Task: estimate the r²SCAN with HSE06 band edges result for Tl_Pb in lead zirconium titanium oxide Pb3ZrTi2O9 [Cm, monoclinic] (site 2a at 0.33 0 0.33) (remark: further charges may be stable).
Answer: (+1/-1) transition level above the valence band 0.57 eV and (+1/-1) transition level below the conduction band 2.81 eV

Task: estimate the r²SCAN with HSE06 band edges result for F_S in ordered Cd0.8Zn0.2S [R3m, rhombohedral] (site 3a at 0 0 0.65) (remark: further charges may be stable).
Answer: (+1/-1) transition level above the valence band 2.01 eV and (+1/-1) transition level below the conduction band 0.19 eV